* K2Zr(BO3)2 [R-3m, no. 166], V_O center, in the growth regime where the defect forms most readily: r2SCAN with HSE06 band edges E_form (EF at midgap) 1.59 eV
* Mn2PdCuN [P4/mmm, no. 123]: r2SCAN + spin-orbit coupling orbital magnetic moment of copper with spins along c 0.005 μB, Cu orbital magnetic moment (spin quantization axis along a) 0.000 μB